First-principles data

Crystal  Space group  Case  Functional  Remark  Result
Lu2Ba2O5  Ima2  -  DFT (PBEsol)  -  CBM effective mass 0.47 m_e
KBe2B3O7  C2/c  -  DFT (r2SCAN)  -  rms displacement of B along the a axis at 298 K 0.073 angstrom; u_rms(B) along b at 298 K 0.072 angstrom; u_rms,∥c(B, 298 K) 0.108 angstrom; rms displacement of O along the a axis at 298 K 0.078 angstrom; u_rms(O) along b at 298 K 0.077 angstrom; u_rms,∥c(O, 298 K) 0.131 angstrom
PdNi3Ca2Ge4  P-4m2  -  DFT (r2SCAN)  -  C11 160 GPa; C12 47.8 GPa; C13 96.7 GPa; C33 155 GPa; C44 53.4 GPa; C66 27.4 GPa
Au4Ba7O  C2/m  -  DFT (r2SCAN)  -  zz component of the O electric-field-gradient tensor in its principal axis system 3.05 ×10²¹ V/m²; η_Q(O) 0.87; abs(C_Q) for O 1.89 MHz; highest O NQR frequency 0.509 MHz
Mn6MgSe5Te2  R3m  -  DFT (PBEsol)  not the ground state  formation energy per atom -0.20 eV per atom
CaLa2Cu2O7  I4/mmm  -  hybrid DFT (HSE06)  -  highest Cu on-site moment magnitude within atom-centered spheres 0.96 μB
SbOF3  P2_12_12_1  -  DFT (r2SCAN)  -  G 32.3 GPa; Young's modulus of elasticity 78.7 GPa; Poisson ratio (ν) 0.22; calculated density 4.90 g/cc; bulk modulus B 45.9 GPa; universal anisotropy 0.62
scheelite-type WCaO4  -  under 3 GPa  DFT (PBEsol)  -  lowest optical-branch frequency at the BZ center (negative for an imaginary mode) 74.63 cm⁻¹
Al3Pd4MgSr2  P-4m2  -  DFT (r2SCAN)  -  electronic density of states at the Fermi level N(E_F) 0.44 per eV per atom
amorphous As–Sb–Se (48 at.% As, 14 at.% Sb and 38 at.% Se)  -  -  r²SCAN+rVV10  a learned potential made the glass  mass density (ρ) 4.83 g/cc
Mn5FrSe8  C2/m  -  DFT (r2SCAN)  -  theoretical VBM-to-CBM gap of the insulating spin channel 1.29 eV
Fe2Ba3O8  C2/m  -  r²SCAN+U  -  V/N 15.6 A^3/atom